formula, symmetry, theory, result
AgSrF4, I4/mcm, HSE06, theoretical minimum direct band gap 3.21 eV
BaBeS2, I-42d, r2SCAN, theoretical minimum direct band gap 2.54 eV
TlEuI3, Cmcm, r2SCAN+rVV10, theoretical minimum direct band gap 0.91 eV
KAlSiS4, I222, r2SCAN+rVV10, theoretical minimum direct band gap 3.89 eV
Li2MgS2, P-3m1, HSE06, theoretical minimum direct band gap 4.92 eV
FeW2ReCl12, P-31m, r2SCAN+U+rVV10, theoretical minimum direct band gap 1.11 eV
Pb2SnCl6, P-62m, HSE06, theoretical minimum direct band gap 3.00 eV
LiCaH3, R-3c, HSE06, theoretical minimum direct band gap 3.59 eV
TeI2, P2_1/c, HSE06, theoretical minimum direct band gap 1.47 eV
LiH, P-6m2, HSE06, theoretical minimum direct band gap 5.86 eV
CsAuO2, Immm, r2SCANh, theoretical minimum direct band gap 3.28 eV; mass per unit volume 6.12 g/cm^3; formation energy with respect to competing phases -118 meV per atom
LaTi2O5F, Cm, HSE06, theoretical minimum direct band gap 5.12 eV
BiSb, Pnma, HSE06, theoretical minimum direct band gap 0.18 eV
BaLa2CoO5, I4/mcm, PBE, theoretical minimum direct band gap 0.14 eV
GaSnO(BO3), Pmn2_1, HSE06, theoretical minimum direct band gap 3.99 eV
TlAgP2Se6, P-31c, HSE06, theoretical minimum direct band gap 0.75 eV